First-principles data

compound, space group, method, volume [Å³ per atom]
zirconium gallium carbide (Zr3GaC), "Cmcm, No. 63", r2SCAN meta-GGA, 17.8